{"formula": "diamond-structure Pb", "sg": "Fd-3m", "xc": "PBEsol", "cell volume (8 atoms) [Å³]": 328.8, "volume per atom [Å³]": 41.11}
{"formula": "monoclinic In2TaO5", "sg": "Pc, monoclinic", "xc": "r2SCAN", "cell volume [Å³]": 877.4, "number of atoms in the cell": 64}
{"formula": "Ca4SiO2", "sg": "Amm2", "xc": "r2SCAN", "cell volume (Z = 4) [Å³]": 537.0, "volume per atom [Å³]": 19.18}
{"formula": "tetragonal SnSiO4", "sg": "I4_1/amd, tetragonal", "xc": "PBEsol", "cell volume [Å³]": 256.5, "number of formula units Z": 4, "volume per atom [Å³]": 10.69}
{"formula": "monoclinic Ba2NpTaO6", "sg": "C2/m, monoclinic", "xc": "r²SCAN+U", "cell volume (20 atoms) [Å³]": 318.0}
{"formula": "delafossite AgScO2", "sg": "R-3m, rhombohedral", "xc": "B3LYP", "cell volume (hexagonal axes) [Å³]": 171.0, "number of atoms in the cell": 12, "volume per atom [Å³]": 14.25}
{"formula": "D023 HfAl3", "xc": "r2SCAN", "cell volume [Å³]": 269.2, "number of atoms in the cell": 16}
{"formula": "NaIrSe2", "sg": "Fd-3m", "xc": "r²SCAN+rVV10", "cell volume (Z = 16) [Å³]": 1265}
{"formula": "monoclinic P2O3", "sg": "P2_1/c, monoclinic", "xc": "r²SCAN+rVV10", "cell volume (Z = 4) [Å³]": 294.2}
{"formula": "cubic Ti", "sg": "Fm-3m, cubic", "xc": "LAK", "cell volume [Å³]": 72.79, "number of atoms in the cell": 4, "volume per atom [Å³]": 18.20}
{"formula": "marcasite-type OsP2", "xc": "rev-vdW-DF2", "cell volume [Å³]": 89.28, "number of formula units Z": 2, "volume per atom [Å³]": 14.88}
{"formula": "rhombohedral CaBi2FeO6", "sg": "R3, rhombohedral", "xc": "r²SCAN+U", "cell volume (hexagonal axes) [Å³]": 418.2, "number of formula units Z": 3}